Calculated properties

With r2SCAN meta-GGA, we obtain for Pt2SnSi (Pmmn) an electrons per atom (filled shells, Si 3p) of 2.7 and a band centre from the Fermi level (filled shells, Si 3p) of -4.66 eV.
Calculations on monoclinic RhH₂Cl₆ (C2/c) with r²SCAN+rVV10 yield a volume of 21.1 Å³ per atom.
With r²SCAN+rVV10, we obtain for monoclinic Cs₂RbAcCl₆ (C2/m) a mean electron mass of 0.47 electron masses.
With r2SCAN meta-GGA, we obtain for ThSiC2 (I-42d) a bulk modulus of 167 GPa.
With MACE-MPA-0 (machine-learned potential), we obtain for the (11-20) surface of In4PAs3 (R-3m) (5.9 Å film) a surface energy of 0.55 J/m².
Calculations on langasite-type Sr₃Fe₃TaSi₂O₁₄ (300 K) with r²SCAN+U yield a frequency below which heat is carried (50%) of 63 cm-1 and a frequency below which heat is carried (90%) of 305 cm-1.
With GAM, we obtain for Ir substituting for Si in chalcopyrite MgSiP2 (I-42d) (1 in 10) a substitution energy of 1.74 eV.
With r2SCAN meta-GGA, we obtain for orthorhombic Ni₂CoS₆ (Pbca) an energy of formation of -0.43 eV per atom.
Calculations on tetragonal Ta₂Co (I4/mcm) (+2% equibiaxial strain in (110)) with PET-OMAD-S (machine-learned potential) yield a lowest optical phonon at the zone centre (negative if imaginary) of 90.71 cm⁻¹.
With HSE06 hybrid DFT, we obtain for triclinic GaSe₂ (P-1) an electronic permittivity of 6.39, a refractive index of 2.53, a birefringence of 0.386, a reflectance below the gap of 0.188 and an electronic polarisability of 11.8 Å³ per formula unit.
Calculations on trigonal Mo₂Ru₃ (P3m1) (-0.75% uniaxial deformation along [0001]) with PET-OMAD-S (machine-learned potential) yield an energy relative to the unstrained cell of 1.039 meV/atom and a uniaxial stress, positive in tension of -3.098 GPa.
Calculations on cubic C(110) with a FeCo(110) overlayer with r²SCAN+rVV10 with HSE06 band edges (remark: this method failed a lab check: a barrier's change between two metals on one substrate) yield an electron barrier of 4.03 eV and a hole barrier of 1.27 eV.
Calculations on the magnesium self-interstitial in trigonal Mg₄Sb₂O₉ (P-3c1) with r²SCAN with HSE06 band edges (remark: further charges may be stable) yield a unpaired electrons (charge +2) of 0.00 and a unpaired electrons (charge +1) of 1.
Calculations on NdMg₂(110) grown on Pd₁₃Te₃(110) with r²SCAN+rVV10 yield a work of separation of 3.25 J/m², a shortest distance across of 2.48 Å and a contact potential of -1.78 eV.
With HSE06 hybrid DFT, we obtain for Er(SeO3)Cl (Pnma) (remark: 4f levels left out) a theoretical band gap of 6.02 eV.
With r2SCAN meta-GGA, we obtain for monoclinic Sr₂LaPtO₆ (P2₁/c) (300 K) a cubic forces at classical thermal displacements percent of harmonic of 15, a four phonon percent of heat carrying phonons scattering of 8 and a tunnelling percent of conductivity of 16.
Calculations on LaRh(010) grown on Cu₂O(110) with r²SCAN+rVV10 yield a shortest distance across of 2.08 Å and an interface dipole of -1.82 eV.
Calculations on rhombohedral MgZn₂WO₆ (R3) with r2SCAN meta-GGA yield an electron mass (in the ab plane) of 1.3 m_e and an electron mass (along c) of 4.7 m_e.
With r2SCAN meta-GGA, we obtain for cubic Rb₃ScF₆ (rubidium hexafluoroscandate) (Fm-3m) an energy above hull of 30 meV/atom, a cohesive energy of 4.67 eV/atom and a density of 3.48 g/cm³.
With r2SCAN meta-GGA, we obtain for orthorhombic Ca₂AgZn₅ (Cmcm) a width of hyperbolic range of 0.00 eV and a mean interband ε2 from 800 to 2500 nm of 54.
Calculations on monoclinic KMgPdCl₆ (C2) with r²SCAN+rVV10 yield an electron mass (along b) of 6.6 m_e and an electron mass (normal to the bc plane) of 43 m_e.
With r2SCAN meta-GGA, we obtain for tetragonal Ba₂Au₃GaAl₄ (P-4m2) a states at the Fermi level of 0.53 per eV per atom.
With r2SCAN meta-GGA, we obtain for orthorhombic BaNiP₂ (Pmma) an electronic permittivity by r2SCAN of 11.43.
Calculations on monoclinic Au₂CdSiSe₂Te₂ (C2) with DFT (PBEsol) yield a lowest optical phonon at the zone centre (negative if imaginary) of 27.15 cm⁻¹.
Calculations on Zn2PtO4 (Cmmm) with DFT (PBEsol) yield a volume of 11.4 Å³ per atom.
Calculations on tetragonal MgTiN₂ (I4₁/amd) with r2SCAN meta-GGA yield a volume of 9.7 Å³ per atom.
With r2SCAN meta-GGA, we obtain for hexagonal K₂Ag (P6/mmm) an interband ε2 (0.5 eV) of 4.8, an interband ε2 (0.75 eV) of 7.0, an interband ε2 (1 eV) of 14, an interband ε2 (1.25 eV) of 9.2, an interband ε2 (1.5 eV) of 8.6 and an interband ε2 (2 eV) of 9.2.
Calculations on ZrTa3Nb4 (P4/mmm) with DFT (PBEsol) (remark: without LO-TO splitting) yield a top optical phonon of 198 cm⁻¹.
Calculations on 6H-perovskite Ba₃BiIr₂O₉ with r2SCAN meta-GGA yield an electrons per atom (filled shells, Ba 5p) of 5.9, a band centre from the valence band top (filled shells, Ba 5p) of -12.10 eV, an electrons per atom (filled shells, Bi 6s) of 1.7, a band centre from the valence band top (filled shells, Bi 6s) of -8.48 eV, an electrons per atom (filled shells, Bi 6p) of 1.2 and a band centre from the valence band top (filled shells, Bi 6p) of -5.32 eV.
Calculations on NaAuF6 (R-3) with r2SCAN meta-GGA yield a mean electron mass of 18.00 electron masses.
Calculations on orthorhombic Zr₅Sn₂Si₂ (Cmce) with r2SCAN meta-GGA yield a volume of 21.0 Å³ per atom.
Calculations on LiHoAuAl (F-43m) with r2SCAN meta-GGA yield a mean electron mass of 0.53 electron masses.